Simulation summary

According to r2SCAN+rVV10, CdIn₂SnAs₄ [I-42m, no. 121] has an rms atomic displacement of cadmium per Cartesian direction at 0 K of 0.046 Å, an rms atomic displacement of indium per Cartesian direction at 0 K of 0.042 Å, an rms atomic displacement of tin per Cartesian direction at 0 K of 0.039 Å and an rms atomic displacement of arsenic per Cartesian direction at 0 K of 0.043 Å.

According to r²SCAN, Ba₃Mg₃Ag₈ [Immm, no. 71] has a volume-normalized absorption cross section of a small nanosphere in water (400–700 nm) of 30 μm²/μm³ and a volume-normalized absorption cross section of a small nanosphere in water (700–1350 nm) of 4.7 μm²/μm³.

At the r²SCAN level, RhTaO4 [Cmmm] shows a spectral reflectance R(λ) at 450 nm of 27 %, a spectral reflectance R(λ) at 550 nm of 25 %, a spectral reflectance R(λ) at 633 nm of 24 % and a spectral reflectance R(λ) at 650 nm of 25 %.

At the r²SCAN level, RaBeSiO₄ [Cm, no. 8] shows a calculated smallest direct gap including spin–orbit coupling (SOC) of 4.70 eV.

According to HSE06, In₂Ga₄AlSb₇ [Imm2, no. 44] has a calculated largest energy gap near the Fermi level of 0.631 eV and a calculated energy gap between occupied and unoccupied states of 0.631 eV.

At the r²SCAN level, YbRu [Pm-3m] shows a bulk modulus B0 of 118 GPa.

According to r²SCAN, YPt₃Ga₂ [P6₃/mmc, no. 194] has a spectral reflectance R(λ) at 450 nm of 38 %, a spectral reflectance R(λ) at 550 nm of 40 %, a spectral reflectance R(λ) at 633 nm of 51 % and a spectral reflectance R(λ) at 650 nm of 55 %.

According to r2SCAN with HSE06 band edges, a carbon vacancy (V_C) in TmAl₃C₃ [P6₃/mmc, no. 194] (Wyckoff position 4f (1/3, 2/3, 0.09), most favorable growth conditions for the defect) (remark: further charges may be stable) has a formation energy E_f of the defect with charge +2 for a Fermi level at the top of the valence band of -0.27 eV, a formation energy E_f of the defect with charge +1 for a Fermi level at the top of the valence band of 0.41 eV and a formation energy E_f of the defect with charge 0 for a Fermi level at the top of the valence band of 1.10 eV.

According to r²SCAN, W3P [I-42m] has a mass density of 16.63 g/cc, a signed distance to the hull of all other phases (positive above) of 104 meV atom⁻¹, a cohesion energy of 6.93 eV per atom and an electronic DOS g(EF) of 0.57 per eV per atom.

At the HSE06 level, Mn5Os [Amm2] shows a calculated band-gap energy of 0.00 eV.

According to r²SCAN, SrAl2SnSi [P3m1] has a Vzz at the Si nucleus of -1.65 ×10²¹ V/m² and an EFG asymmetry parameter η at the Si site of 0.00.

At the r²SCAN level, Rb₂Pd₃S₄ [Fmmm, no. 69] (calculated at 600 K) shows a phononic part of the thermal conductivity for heat flow along the crystallographic a axis of 1.5 W/(m K), a lattice thermal conductivity along the b axis of 1.4 W/(m K) and a κph ∥ c of 0.24 W/(m K).

At the r2SCAN+rVV10 level, GaZr₂Te₄ [C2/m, no. 12] shows a maximum ρλ over the transport axes of 64.8 ×10⁻¹⁶ Ω m².

At the r²SCAN level, Ti2Pt2GaSb [I-42d] (at 600 K) shows a phononic part of the thermal conductivity for heat flow along the crystallographic a axis of 7.6 W/(m K), a lattice thermal conductivity along the b axis of 7.6 W/(m K) and a κph ∥ c of 7.2 W/(m K).

At the r²SCAN level, SrCa₂Pd₂ [C2/c, no. 15] shows a volume-normalized absorption cross section of a small nanosphere in water (400–700 nm) of 39 μm²/μm³ and a volume-normalized absorption cross section of a small nanosphere in water (700–1350 nm) of 7.4 μm²/μm³.

At the r2SCAN with HSE06's shift level, amorphous Si58Ca34Al8 oxynitride with 32% N (remark: a learned potential made the glass) shows a calculated Tauc gap of 5.179 eV and a n at 633 nm of 1.765.

At the GAM level, KAg₃TiSe₄ [P-43m, no. 215] shows a lowest optical phonon frequency at Γ (imaginary shown as negative) of 31.63 cm⁻¹, a one-third of the trace of the high-frequency dielectric tensor of 4.996, a polarization-averaged long-wavelength refractive index of 2.235 and a birefringence (ne − no) of 0.000.

At the r²SCAN level, Ba₂SnO₂Se₂ [I4/mmm, no. 139] (calculated at 300 K) shows a median phonon group velocity (heat-carrying modes, κ_max direction) of 2.2 km s⁻¹ and a median lifetime of the phonons responsible for heat conduction along the easiest heat-flow direction of 8.4 ps.

At the r2SCAN+rVV10 level, Ba₄AsSe₂I [P2/m, no. 10] shows a hull distance of 55 meV atom⁻¹, a cohesion energy of 4.37 eV per atom, a mass density of 4.93 g/cc and a formation energy with SOC of -2.018 eV per atom.

At the r²SCAN level, LaYRh₄In₂ [P-6m2, no. 187] shows a CIELAB lightness L* of 81, a colour parameter a* of -1, a yellowness (b*) of 3 and a metric chroma C*ab of 3.

At the r2SCAN+U+rVV10 level, CoSbF6 [P21] shows a calculated direct gap Eg^dir of 3.73 eV.

At the r2SCAN+rVV10 level, PdCr₂Ta₄Se₁₂ [C2/m, no. 12] shows an avg. Bader charge (Pd) of 0.10 e, an avg. Bader charge (Cr) of 1.02 e, an avg. Bader charge (Ta) of 1.71 e and an avg. Bader charge (Se) of -0.75 e.

At the r²SCAN level, Er₅Ni₃Al₃Ge₄ [Pmmn, no. 59] shows a ΔEf of -0.85 eV per atom.

At the r²SCAN level, BaNiGe [C2/m] shows a PDOS(EF) of barium 5d orbitals per eV per atom of Ba of 0.43, a PDOS(EF) of nickel 3d orbitals per eV per atom of Ni of 0.61, a PDOS(EF) of germanium 4s orbitals per eV per atom of Ge of 0.025 and a PDOS(EF) of germanium 4p orbitals per eV per atom of Ge of 0.55.

At the r²SCAN level, the (1 1 -1) face of tugarinovite (molybdenum(IV) oxide) shows a γ_surf of 1.73 J/m^2.

At the r²SCAN level, La₄Cu₃In [Pmm2, no. 25] shows an unscreened plasma energy of the conduction electrons of 2.78 eV, a minimum unscreened ħω_p over polarizations of 2.17 eV, a lowest plasmon excitation energy of 6.13 eV, a quasi-static Q_LSPR (−ε1/ε2) at 633 nm of 0.37, a solar absorptance of an opaque sample of 40 % and a visible transmittance T_vis at a film thickness of 10 nm of 27 %.

At the r2SCAN with HSE06 band edges level, a substitutional sulfur impurity at the phosphorus site (S_P) in BaCuSi₂P₃ [P2₁/m, no. 11] (Wyckoff 4f, x = 0.38, y = 0.55, z = 0.25, most favourable chemical potentials for this defect) (remark: further charges may be stable) shows a defect formation energy at mid-gap of 1.48 eV.

According to r²SCAN, La₂Pd₄CuAl₃ [P-4m2, no. 115] has a bulk modulus B0 of 103 GPa.

At the r2SCAN+rVV10 level, C₈H₁₈N₃OP [P-1, no. 2] shows a 2p orbital population per O atom (occupied states) of 5.0, a DOS-weighted average of E − E_VBM over occupied O 2p states of -2.38 eV, a 2p orbital population per N atom (occupied states) of 3.9 and a DOS-weighted average of E − E_VBM over occupied N 2p states of -3.43 eV.

At the r2SCAN shifted to the HSE06 gap level, K₂Ni₂NpS₄ [C2/m, no. 12] shows a refractive index extrapolated to infinite wavelength of 2.67, an optical dielectric constant of 7.12, a n(589 nm) of 3.84, a long-wavelength birefringence of 0.810, a birefringence (λ = 589 nm) of 2.653 and a direct-transition absorption onset at α = 1 × 10⁴ cm⁻¹ of 1.89 eV.

At the r2SCAN+rVV10 level, C₄H₂Cl₂N₂ [P2₁/c, no. 14] shows a hole mass 13° off [101] of 6.3 m_0, a hole effective mass along b of 11 m_0 and a hole mass 18° off [10−1] of 21 m_0.

At the HSE06 + spin-orbit coupling level, HfZrTiNi₂Pd₂As₄ [Pm, no. 6] shows an intrinsic Seebeck coefficient along the least conductive principal axis at 300 K of -6 μV K⁻¹, an intrinsic Seebeck coefficient along the least conductive principal axis at 600 K of -16 μV K⁻¹ and an intrinsic Seebeck coefficient along the least conductive principal axis at 900 K of -32 μV K⁻¹.